First-principles data

Q: What does AFQMC on cohesion (against r2SCAN) give for PbCdF6 (R-3)?
A: The auxiliary-field quantum Monte Carlo correction to the cohesive energy is 0.02 eV atom⁻¹.